First-principles data

Q: What does r2SCAN+rVV10 give for tetragonal Ta2B(101)/rhombohedral B(10-11)?
A: The shortest interatomic distance across the interface is 1.74 Å and the interface dipole potential step ΔV is -0.911 eV.